YTaO$_4$ (yttrium tantalate) in P$\bar{4}$m2 was studied in PBEsol, where its volume of the unit cell (Z = 1) equals 67.40 Å³.

S2SiO6 in P21/c was studied in LDA, where its conventional cell volume (Z = 2) equals 210.7 Å³.

Mg$_5$O$_3$ in I4/mmm was studied in r²SCAN, where its conventional cell volume (16 atoms) equals 196.6 Å³.

Within r²SCAN, Al$_5$La$_3$O$_{12}$ garnet is found to have a cell volume of 1907 Å³ and a number of atoms in the cell of 160.